Q: What does r2SCAN, intrinsic part, bands filled at 300 K give for Ta2B (Fddd)?
A: The spin Hall conductivity in r2SCAN with the spin along its own flow is 98 ħ/e S/cm and the spin Hall conductivity in r2SCAN is -734 ħ/e S/cm.

Q: What does r2SCAN, intrinsic part, bands filled at 300 K give for hexagonal B2Ta?
A: The spin Hall conductivity in r2SCAN with the spin along its own flow is 304 ħ/e S/cm and the spin Hall conductivity in r2SCAN is -556 ħ/e S/cm.

Q: What does r2SCAN, intrinsic part, bands filled at 300 K give for RbAu2Ga (Pmna)?
A: The spin Hall conductivity in r2SCAN with the spin along its own flow is 75 ħ/e S/cm and the spin Hall conductivity in r2SCAN is 37 ħ/e S/cm.

Q: What does r2SCAN, intrinsic part, bands filled at 300 K give for In3Te4 (R-3m, No. 166)?
A: The spin Hall conductivity in r2SCAN with the spin along its own flow is 7 ħ/e S/cm and the spin Hall conductivity in r2SCAN is 14 ħ/e S/cm.